{"compound": "Zr2BiSb2", "space_group": "P4/mbm", "method": "DFT-r2SCAN", "cell volume (Z = 2) [Å³]": 247.2}
{"compound": "rock-salt NaF", "space_group": "Fm-3m", "method": "r²SCAN0", "cell volume [Å³]": 95.12, "number of formula units Z": 4}
{"compound": "Mn2Ti3ZrSc2P4", "space_group": "Cm, no. 8", "method": "DFT-r2SCAN", "remark": "doubtful", "cell volume [Å³]": 756.6, "number of formula units Z": 4}
{"compound": "Cu2Al2Se3S", "space_group": "C2", "method": "DFT-r2SCAN", "cell volume [Å³]": 331.8, "number of atoms in the cell": 16}
{"compound": "Mo3GeSi5", "space_group": "Cm, no. 8", "method": "DFT-PBE", "cell volume (Z = 2) [Å³]": 249.3}
{"compound": "TiGaLiO4", "space_group": "Imma, no. 74", "method": "r²SCANh", "cell volume [Å³]": 275.8, "number of formula units Z": 4, "volume per atom [Å³]": 9.850}
{"compound": "Zr2BaGeO", "space_group": "P4/nmm, no. 129", "method": "DFT-r2SCAN", "cell volume [Å³]": 208.6, "number of atoms in the cell": 10, "volume per atom [Å³]": 20.86}
{"compound": "W2Ni", "space_group": "Cmmm", "method": "DFT-PBEsol", "cell volume [Å³]": 167.0, "number of atoms in the cell": 12}
{"compound": "Ga5In3Sb8", "space_group": "P3m1, no. 156", "method": "PET-MAD-S 1.6 (machine-learned potential)", "cell volume [Å³]": 499.2, "number of formula units Z": 1}
{"compound": "CuAgLi4As2", "space_group": "R3m, no. 160", "method": "PET-MAD-S 1.6 (machine-learned potential)", "cell volume (hexagonal axes) [Å³]": 343.2, "number of atoms in the cell": 24, "volume per atom [Å³]": 14.30}
{"compound": "AuGeSeS2", "space_group": "C2/m, no. 12", "method": "HSE06+D3(BJ)", "cell volume [Å³]": 438.8, "number of atoms in the cell": 20}
{"compound": "GaSn", "space_group": "C2/m", "method": "WC", "cell volume (Z = 2) [Å³]": 92.79}